Calculated properties

Compound & Symmetry & Functional & Result \\
\hline
LuInTa2O8 & P2 & DFT-LDA & conventional cell volume 142.4 Å³; number of atoms in the cell 12 \\
PdRh$_2$Al$_3$ & P$\bar{3}$m1 & TM & unit cell volume (6 atoms) 80.96 Å³ \\
Ga$_3$Al$_3$N$_2$Sb$_4$ & P3m1 & DFT-LDA & cell volume 265.5 Å³; number of formula units Z 1 \\
Rh$_6$SiAsP & P3m1 & r²SCAN & volume of the conventional unit cell 131.0 Å³; number of formula units Z 1 \\
Mg$_2$PoTe & Pbam & r²SCAN+rVV10 & volume of the conventional unit cell 564.8 Å³; number of atoms in the cell 16 \\
ordered W$_{0.75}$Mo$_{0.25}$Ge$_{0.25}$Si$_{1.75}$ & Amm2 & PET-OMat-S (machine-learned potential) & unit cell volume 332.7 Å³; number of atoms in the cell 24 \\
Ga$_2$Te$_3$ (gallium sesquitelluride) & Cc & r²SCAN+rVV10 & volume of the conventional unit cell 628.8 Å³; number of formula units Z 4; volume per atom 31.44 Å³ \\
Hf2ZrCN2 & Fmmm & r²SCAN+SOC & unit cell volume 289.5 Å³; number of formula units Z 4; volume per atom 12.06 Å³ \\
Ba$_2$STe & P4/nmm & HSE & volume of the conventional unit cell 341.6 Å³; number of formula units Z 2 \\
Cs$_2$RuClBr$_5$ & I4mm & GGA-PBEsol & unit cell volume 574.6 Å³; number of formula units Z 2 \\
BePd$_2$S$_3$ & I$\bar{4}$m2 & r²SCAN & unit cell volume (36 atoms) 625.7 Å³ \\
ZnInGaS$_4$ & P2$_1$/m & r²SCAN+rVV10 & unit cell volume (14 atoms) 299.6 Å³ \\